crystal & space group & method & result \\
\hline
MnPt$_{2}$Sn$_{4}$ & No. 166 & r²SCAN & number of electrons in occupied 5p states per Sn atom 2.6; normalized first moment of the occupied Sn 5p projected density of states about E$_{F}$ -3.56 eV \\
ordered LaGa$_{0.125}$Al$_{0.875}$O$_{3}$ & No. 221 & r²SCAN & number of electrons in occupied 4p states per Ga atom 0.7; occupied Ga 4p band center relative to the valence band maximum -4.15 eV; number of electrons in occupied 3p states per Al atom 0.6; occupied Al 3p band center relative to the valence band maximum -3.92 eV; number of electrons in occupied 2p states per O atom 5.0; occupied O 2p band center relative to the valence band maximum -2.17 eV \\
TiPd$_{6}$Hg & No. 123 & r²SCAN & number of electrons in occupied 3d states per Ti atom 2.6; normalized first moment of the occupied Ti 3d projected density of states about E$_{F}$ -2.48 eV; number of electrons in occupied 4d states per Pd atom 9.4; normalized first moment of the occupied Pd 4d projected density of states about E$_{F}$ -2.64 eV; number of electrons in occupied 5d states per Hg atom 9.9; normalized first moment of the occupied Hg 5d projected density of states about E$_{F}$ -7.36 eV \\
La$_{2}$PN & No. 13 & r²SCAN & number of electrons in occupied 2p states per N atom 3.9; occupied N 2p band center relative to the valence band maximum -1.88 eV \\
EuCd$_{11}$ & No. 141 & r²SCAN & number of electrons in occupied 5d states per Eu atom 2.3; normalized first moment of the occupied Eu 5d projected density of states about E$_{F}$ -2.16 eV; number of electrons in occupied 4f states per Eu atom 6.9; normalized first moment of the occupied Eu 4f projected density of states about E$_{F}$ -0.49 eV; number of electrons in occupied 4d states per Cd atom 10; normalized first moment of the occupied Cd 4d projected density of states about E$_{F}$ -9.49 eV \\
Li4Al3Ge3O12Br & P-43n & r²SCAN & number of electrons in occupied 2p states per O atom 5.2; occupied O 2p band center relative to the valence band maximum -2.47 eV; number of electrons in occupied 4p states per Br atom 5.7; occupied Br 4p band center relative to the valence band maximum -0.04 eV \\
C$_{14}$H$_{14}$N$_{4}$O$_{4}$ & No. 2 & r²SCAN+rVV10 & number of electrons in occupied 2p states per N atom 3.3; occupied N 2p band center relative to the valence band maximum -4.11 eV \\
C$_{11}$H$_{17}$N$_{3}$O$_{3}$ & No. 7 & r²SCAN+rVV10 & number of electrons in occupied 2p states per N atom 3.3; occupied N 2p band center relative to the valence band maximum -5.35 eV \\
Ni(O$_{2}$)$_{2}$(SO$_{4}$)$_{2}$ & No. 2 & r²SCAN+rVV10 & number of electrons in occupied 3d states per Ni atom 8.0; normalized first moment of the occupied Ni 3d projected density of states about E$_{F}$ -3.79 eV; number of electrons in occupied 3p states per S atom 1.2; normalized first moment of the occupied S 3p projected density of states about E$_{F}$ -7.32 eV; number of electrons in occupied 2p states per O atom 4.4; normalized first moment of the occupied O 2p projected density of states about E$_{F}$ -4.48 eV \\
EuYAl$_{6}$(BO$_{3}$)$_{8}$ & No. 5 & r²SCAN & number of electrons in occupied 3p states per Al atom 0.7; occupied Al 3p band center relative to the valence band maximum -4.55 eV; number of electrons in occupied 2p states per B atom 1.0; occupied B 2p band center relative to the valence band maximum -4.77 eV; number of electrons in occupied 2p states per O atom 5.0; occupied O 2p band center relative to the valence band maximum -3.03 eV \\
YMo2Fe5Co5 & P-1 & r²SCAN & number of electrons in occupied 4d states per Y atom 2.3; normalized first moment of the occupied Y 4d projected density of states about E$_{F}$ -2.58 eV; number of electrons in occupied 4d states per Mo atom 5.4; normalized first moment of the occupied Mo 4d projected density of states about E$_{F}$ -2.88 eV; number of electrons in occupied 3d states per Fe atom 6.7; normalized first moment of the occupied Fe 3d projected density of states about E$_{F}$ -2.88 eV \\
Ti4AsTe5 & C2/m & r²SCAN & number of electrons in occupied 3d states per Ti atom 2.9; normalized first moment of the occupied Ti 3d projected density of states about E$_{F}$ -2.23 eV; number of electrons in occupied 4s states per As atom 1.6; normalized first moment of the occupied As 4s projected density of states about E$_{F}$ -11.97 eV; number of electrons in occupied 4p states per As atom 3.9; normalized first moment of the occupied As 4p projected density of states about E$_{F}$ -4.08 eV \\